Calculated properties

Bi3O5 in C2/m, no. 12; DFT-r2SCAN; plasma frequency 2.29 eV; rms Fermi velocity 5.90 ×10⁵ m/s; resistivity times mean free path 57.2 ×10⁻¹⁶ Ω m²; lowest plasma frequency 0.25 eV; highest plasma frequency 3.81 eV; resistivity times mean free path along best axis 20.7 ×10⁻¹⁶ Ω m²
ZnPdCl6 in P-31c, no. 163; DFT-HSE06; calculated band gap 2.66 eV
BaZnSbF7 in P21/c; DFT-r2SCAN; electrons per atom (filled shells, Ba 5p) 6.0; band centre from the valence band top (filled shells, Ba 5p) -10.55 eV; electrons per atom (filled shells, Zn 3d) 10; band centre from the valence band top (filled shells, Zn 3d) -4.01 eV; electrons per atom (filled shells, Sb 5s) 1.7; band centre from the valence band top (filled shells, Sb 5s) -5.23 eV
IGZO (InGaZnO4) in P2/m, no. 10, complex formed by a substitutional aluminum impurity at the zinc site and a substitutional aluminum impurity at the zinc site (AlZn–AlZn), compositionally ordered alloy; PBE0; binding energy (positive if they attract) (Al_Zn(+1) + Al_Zn(+1) → Al_Zn–Al_Zn(+2)) -0.44 eV
ordered Rb0.5Li0.5HgF4 in P-1, no. 2; r2SCAN shifted to the HSE06 gap; calculated onset above band gap 0.14 eV; onset of direct absorption at 10 per μm 2.36 eV; direct absorption at 589 nm 0.00 per μm; efficiency of an ideal solar cell 0.5 μm thick by direct absorption 5.4 %
MnPu2N2Te2 in C2/m; DFT-r2SCAN; quadrupole coupling size (N) 1.02 MHz; highest NQR line (N) 0.838 MHz; field gradient Vzz (Te) -10.9 ×10²¹ V/m²; field gradient's asymmetry (Te) 0.60
Ba2SrIn3Sn3H3 in R3, no. 146; DFT (LDA); mean electron effective mass 0.26 electron masses
TlAm2F8 in C2/m; DFT-r2SCAN; volume 15.7 Å³ per atom